{"formula": "Na2Be2Si3O9", "sg": "Pnma", "xc": "hybrid DFT (HSE06)", "electronic permittivity": 2.33, "refractive index": 1.52, "birefringence": 0.011, "reflectance below the gap": 0.043, "electronic polarisability [Å³ per formula unit]": 13.8}
{"formula": "BaLaRh4", "sg": "F-43m", "xc": "DFT (r2SCAN)", "superconducting temperature at other mu star (0.10) [K]": 1.6, "superconducting temperature at other mu star (0.16) [K]": 0.48}
{"formula": "ScMn2GeC", "sg": "Cmcm", "xc": "DFT (r2SCAN)", "quadrupole coupling size (Mn) [MHz]": 50.4, "highest NQR line (Mn) [MHz]": 13.5, "field gradient Vzz (Ge) [×10²¹ V/m²]": -9.20, "field gradient's asymmetry (Ge)": 0.17, "quadrupole coupling size (Ge) [MHz]": 43.6, "highest NQR line (Ge) [MHz]": 7.25}
{"formula": "LiScO2", "sg": "I41/amd", "case": "antisite Li on the Sc sublattice, in the growth environment that most promotes this defect", "xc": "r2SCAN with HSE06 band edges", "formation energy with Fermi level in mid gap [eV]": -0.76}
{"formula": "Er6AuAl5O18", "sg": "P21", "xc": "r2SCAN0", "density [g/cm³]": 8.72}
{"formula": "Sb4O6I", "sg": "C2/m", "xc": "r2SCAN+rVV10", "states at Fermi level with spin-orbit coupling [per eV per atom]": 0.24}
{"formula": "Pd5Ag4Au", "sg": "P4/mmm", "xc": "DFT (r2SCAN)", "colour CIELAB (L*)": 79, "colour CIELAB (a*)": 1, "colour CIELAB (b*)": 6, "colour CIELAB (C*)": 6}
{"formula": "TaMoCo10", "sg": "R-3", "xc": "SevenNet-l3i5 (machine-learned potential)", "shear modulus (Hill average) [GPa]": 62.98, "Young's modulus (Hill average) [GPa]": 171.6, "elastic constant C11 [GPa]": 297.8, "elastic constant C12 [GPa]": 195.2, "elastic constant C13 [GPa]": 132.3, "elastic constant C33 [GPa]": 348.5}